Computed values

formula, symmetry, case, method, remark, result, experiment
PdPt₄Se₈, "R3̄m, No. 166", -, r²SCAN, -, states at the Fermi level 0.16 per eV per atom, -
As₃₅Se₆₅ glass, -, -, r2SCAN+rVV10, a learned potential made the glass, mean Born charge (As) 1.78 e; mean Born charge (Se) -0.96 e, -
AuN₂Te, "P1̄, No. 2", free holes, r2SCAN + SOC, "The undoped crystal's own electrons and holes change the coefficient by 10 μV/K or more up to 10¹⁸ per cm³ at 600 K and up to 10¹⁹ at 900 K, and the second set's often at heavier doping and lower temperature too. Those values hang on the gap, and on giving electrons and holes the same relaxation time. r2SCAN usually makes a gap too narrow. HSE06 gives these bands a gap of 1.13 eV", Seebeck coefficient at 600 K (doping 1e+18 per cm³) 585 μV/K; Seebeck coefficient at 600 K (doping 1e+19 per cm³) 400 μV/K; Seebeck coefficient at 600 K (doping 1e+20 per cm³) 204 μV/K; Seebeck coefficient at 600 K (doping 1e+21 per cm³) 52 μV/K, -
CaRu₂Zn₃, "P6/mmm, No. 191", -, r²SCAN, -, colour CIELAB (L*) 77; colour CIELAB (a*) 1; colour CIELAB (b*) 3; colour CIELAB (C*) 3, -
CaSe₂O₅, "Pbca, No. 61", "Li-on-Ca substitution, defect formation energy minimized over growth conditions", r2SCAN with HSE06 band edges, -, formation energy with Fermi level at valence band top (charge +2) 0.93 eV; formation energy with Fermi level at valence band top (charge 0) 1.63 eV; formation energy with Fermi level at valence band top (charge -1) 2.85 eV, -
MgPt₆Ga₈, "R3̄, No. 148", -, r²SCAN, -, states at the Fermi level per eV per atom of its element (Pt 5d) 0.14; states at the Fermi level per eV per atom of its element (Ga 4s) 0.048; states at the Fermi level per eV per atom of its element (Ga 4p) 0.18, -
CuAu₅In₂, "Pbam, No. 55", -, r²SCAN, -, nearest neighbours (Cu–Au) 2.69 Å; nearest neighbours (Au–In) 2.82 Å, -
Ta₅W₄, "I4/mmm, No. 139", -, r²SCAN, -, shear modulus 68.9 GPa; Young's modulus 189 GPa; Poisson ratio 0.37; density 17.9 g/cm³; hydrostatic bulk modulus 248 GPa; universal anisotropy index 0.08, -
Heusler Ni₂TaAl, -, -, revPBE+D3, -, formation energy -0.49 eV/atom, -
VSn₄, "Im3̄m, No. 229", -, r²SCAN, -, unscreened plasma energy of free electrons 3.76 eV; lowest plasmon 14.32 eV; plasmonic quality −ε1/ε2 at 633 nm 0.36; sunlight absorbed by an opaque piece 37 %; daylight through a 10 nm film 22 %; mean interband ε2 from 800 to 2500 nm 45, -
Mo0.75W0.25S2 on MoSi2N4, -, -, r2SCAN+rVV10, -, binding energy 20.2 meV/Å²; spacing 3.33 Å; interface dipole 0.124 eV, -
Ag₂CdSiSe₃S, "Cm, No. 8", Mg-on-Si substitution, "the study of a defect (r2SCAN+rVV10, against HSE06's band edges)", -, "defect's formation energy in mid-gap, under the growth that favours it 1.61 eV", -
BaNi₂V₂O₈ (0001), "R3̄, No. 148", "top layer half a layer of Ba, then O", r2SCAN+U, -, surface energy 0.58 J/m2, -
La3Ag4In7, C2/m, -, r²SCAN, -, "electrons per atom (filled shells, La 5d) 2.2; band centre from the Fermi level (filled shells, La 5d) -1.98 eV; electrons per atom (filled shells, La 4f) 0.1; band centre from the Fermi level (filled shells, La 4f) -1.41 eV; electrons per atom (filled shells, Ag 4d) 9.7; band centre from the Fermi level (filled shells, Ag 4d) -5.17 eV", -
monoclinic HfO2, P21/c, interstitial Cr, HSE06, -, emission width at 300 K (electron capture at charge +3) 0.77 eV, -
HgCd₂S₃, "Cc, No. 9", "S on the Cd site, 4a site (0.0, 0.25, 0.5), most favorable growth conditions for the defect", r2SCAN+rVV10 with HSE06 band edges, further charges may be stable, formation energy with Fermi level at valence band top (charge +2) 0.94 eV; formation energy with Fermi level at valence band top (charge +1) 1.17 eV; formation energy with Fermi level at valence band top (charge 0) 1.95 eV, -
Co2Al2Ge, P-3m1, -, r²SCAN, -, resistivity at 300 K 11.0 μΩ cm, -
dittmarite-type KNiPO₄·H₂O, -, -, r2SCAN+U and HSE06, -, static dielectric constant 7.1, -
GeSi₇, "Cm, No. 8", "biaxial ε∥ = -1.6%, (001) plane", Tersoff (force field), -, lowest optical phonon at the zone centre (negative if imaginary) 140.2 cm⁻¹, -
Ti2CuZn, Cmmm, -, HSE06, -, calculated band gap 0.00 eV, -
Ga₂AsP(100) (P4̄m2) [zincblende (110)] deposited on CuGaSe₂(110) (I4̄2d), -, -, r2SCAN+rVV10, not checked against measurements, valence offset (film less substrate) -0.20 eV; conduction offset (film less substrate) 0.62 eV, -
rock-salt ScS, "Fm3̄m, No. 225", -, r²SCAN, -, density 3.62 g/cm³; energy above competing phases 16 meV/atom; cohesive energy 5.60 eV/atom; states at Fermi level 0.51 per eV per atom, "density 3.66 g/cm³ (NaCl type, 298 K)"
BaB2C2, I4/mcm, -, r²SCAN, -, lowest optical phonon at the zone centre (negative if imaginary) 81.66 cm⁻¹; lattice thermal conductivity along the c axis at 300 K 16.57 W/(m K), -
AlSiO₃(OH) phase Egg (101̄), -, "top layer O, then H", r²SCAN, -, outer atoms move out from slab middle (O) 0.05 Å, -